DFT results

Calculations on a (101̄5)-oriented trigonal Ag₃Cs₇ surface [P3̄m1, #164] with DFT (PBEsol) yield a surface energy γ of 0.14 J/m2.